Simulation summary

formula  symmetry  case  theory  mean lattice thermal conductivity in r2SCAN with dispersion forces at 300 K [W/(m K)]  lattice thermal conductivity in its worst direction at 300 K by the Boltzmann equation in r2SCAN [W/(m K)]  ratio of the best direction's lattice thermal conductivity to the worst's at 300 K by the Boltzmann equation in r2SCAN  mean width of the phonons, as a share of their frequency, at 300 K by the Boltzmann equation in r2SCAN [%]  share of the lattice thermal conductivity that is tunnelling between modes at 300 K by the Boltzmann equation in r2SCAN [%]
Ga₂SiTe  I4̄2d, tetragonal  temperature: 300  Boltzmann equation in r2SCAN+rVV10  12.2  11.10  1.14  0.58  0.84
CuBe₂GaSe₄  I4̄, tetragonal  temperature: 300  Boltzmann equation in r2SCAN+rVV10  15.7  15.61  1.01  0.72  0.51